Simulation summary

compound; space group; system; functional; remark; ρ(300 K) [μΩ cm]; experiment
ScZr₃Ga₂; P4̄m2; -; DFT (r2SCAN); -; 56.4; -
Ti5CN4; Immm; -; DFT (r2SCAN); -; 18.0; -
Cu₃Si; I4/mmm; -; DFT (r2SCAN); -; 5.8; Cu3Si (phase not stated): resistivity = 53 μΩ cm (film, 293 K)
Y₃ZnAl₃Si₂; P6̄2m; -; DFT (PBEsol); -; 48.4; -
Ta3Nb2Rh; P4/mmm; -; DFT (r2SCAN); -; 21.2; -
FeB-type ThSi; -; -; DFT (r2SCAN); -; 61.0; -
SrRh₄As₂; P4₂/mnm; -; DFT (r2SCAN); -; 26.0; -
SrPdGa₃; I4mm; -; DFT (PBEsol); -; 16.7; -
Sc6C2O2N; C2/m; -; DFT (PBEsol); -; 19.4; -
HfAu3; Pmmn; -; DFT (r2SCAN); -; 21.0; -
Rh2Zn11; I-43m; -; DFT (r2SCAN); -; 24.0; -
NbRu₆Al₅; Immm; -; DFT (r2SCAN); -; 19.0; -
Mo3N; R-3c; on the lattice of Ti3N; DFT (PBEsol); -; 42.8; -
TiW₂Pt; Ama2; -; DFT (PBEsol); doubtful; 135.7; -
V₂WTa₂; R3̄m; -; DFT (r2SCAN); -; 19.5; -
Sc₂TeS; P6₃/mmc; at the lattice parameters of Y₂TeS; DFT (PBEsol); doubtful; 59.8; -
Hf4BiAsP2; P-6m2; -; DFT (r2SCAN); -; 35.0; -
CaAuAl; Pnma; -; PBEsol + spin-orbit coupling; -; 26.0; -
YMn₆Ge₆; P6/mmm; -; DFT (PBEsol); -; 71.0; -
Sc₁₁Rh₄Al₉; Cmmm; -; DFT (r2SCAN); -; 46.6; -
NiAs-type IrSb; -; -; PBEsol + spin-orbit coupling; -; 28.0; -
TaTiCN; R3m; -; DFT (r2SCAN); -; 17.8; -
MoAg; Amm2; -; DFT (r2SCAN); -; 66.1; -
Sr₃Ir₄Sn₄; I4̄3m; -; DFT (r2SCAN); -; 130.0; -